Compound	Space group	Method	Mean interband ε″ (800–2500 nm)
NbScSi	#139	DFT-r2SCAN	36
AgPd5Pt4	#123	DFT-r2SCAN	54
Mg2GaAs	Cm	DFT-r2SCAN	7.5
Ag5Ga	#12	DFT-r2SCAN	32
GaSn2Sr2	#12	DFT-r2SCAN	22
CuFe2MnN	#123	DFT-r2SCAN	23
RhRuY2	#123	DFT-r2SCAN	27
Hf6MoZn5	#65	DFT-r2SCAN	24